DFT results

BaZrTeO6 [P-31c, #163], 600 K
functional: r²SCAN
lattice thermal conductivity within one 100 nm grain (a): 2.1 W/(m K)
lattice thermal conductivity within one 100 nm grain (b): 2.1 W/(m K)
lattice thermal conductivity within one 100 nm grain (c): 1.2 W/(m K)

C10H18O10Sr [P-1, #2]
functional: r²SCAN+rVV10
nearest neighbours (H–O): 0.97 Å
nearest neighbours (H–C): 1.09 Å
nearest neighbours (C–O): 1.22 Å
nearest neighbours (Sr–O): 2.46 Å

non-crystalline SiO2-doped Ta2O5 (13.1 mol% SiO2)
functional: r²SCAN
remark: a learned potential made the glass
static dielectric constant: 16.460

AgCrP2S6 [P2/c]
functional: r²SCAN+rVV10
shear modulus: 16.4 GPa
Young's modulus: 42.1 GPa
Poisson ratio: 0.28
density: 3.39 g/cm³
hydrostatic bulk modulus: 26.2 GPa
universal anisotropy index: 3.6

ScW2B4 [Immm, #71]
functional: optB88-vdW
density of states within about 0.2 eV of the Fermi level: 0.200 states/eV per atom

Sc2Zr2Zn [I4/mmm]
functional: r²SCAN
plasma frequency: 3.04 eV
rms Fermi velocity: 2.72 ×10⁵ m/s
resistivity times mean free path: 15.6 ×10⁻¹⁶ Ω m²
lowest plasma frequency: 1.85 eV
highest plasma frequency: 3.49 eV
resistivity times mean free path along best axis: 12.1 ×10⁻¹⁶ Ω m²

CaGeS2 [Pmn21, #31]
functional: r²SCAN shifted to the HSE06 gap
calculated onset above band gap: 0.01 eV
onset of direct absorption at 10 per μm: 2.19 eV
direct absorption at 589 nm: 9.6 per μm
efficiency of an ideal solar cell 0.5 μm thick by direct absorption: 30.4 %

AcScTeO6 [P312, #149], +1% [0001] uniaxial strain
functional: r²SCAN
volume: 14.8 Å³/atom

neodymium tantalate [P21/c, #14]
functional: HSE06
remark: 4f levels left out
calculated band gap: 4.24 eV

Ca6Sn2NCl [Fm-3m, #225]
functional: r²SCAN+rVV10 shifted to the HSE06 gap
direct absorption at 589 nm: 31 per μm
efficiency of an ideal solar cell 0.5 μm thick by direct absorption: 15.0 %

LaIrPt [Imma, #74]
functional: r²SCAN
plasma frequency: 3.74 eV
rms Fermi velocity: 4.07 ×10⁵ m/s
resistivity times mean free path: 15.0 ×10⁻¹⁶ Ω m²
lowest plasma frequency: 3.57 eV
highest plasma frequency: 3.99 eV
resistivity times mean free path along best axis: 13.8 ×10⁻¹⁶ Ω m²

rubidium tetrachlorocuprate [Cmce, #64]
functional: r²SCAN+U+rVV10
isotropic shear modulus: 9.01 GPa
isotropic Young's modulus: 23.7 GPa
isotropic Poisson's ratio: 0.317
elastic constant C11: 50.4 GPa
elastic constant C12: 13.5 GPa
elastic constant C13: 13.5 GPa

Re2SSe3 [P-3m1, #164]
functional: SOGGA11
calculated band gap: 0.00 eV

PtSc6I10 [P-1, #2]
functional: r²SCAN+rVV10
nearest neighbours (Pt–Sc): 2.56 Å
nearest neighbours (Sc–I): 2.87 Å

Li7SrCo10Al12 [Amm2, #38]
functional: r²SCAN, for its lowest face
surface energy: 0.32 J/m²
work function: 2.96 eV

BaSr2Al5 [P63/mmc]
functional: r²SCAN
elastic constant (C11): 84.5 GPa
elastic constant (C12): 18.7 GPa
elastic constant (C13): 22.3 GPa
elastic constant (C33): 76.5 GPa
elastic constant (C44): 27.7 GPa